Calculated properties

We ran SevenNet-0 (machine-learned potential) on BeCdHg₃S₅ [No. 1] and found that its unit cell volume (10 atoms) is 236.9 Å³.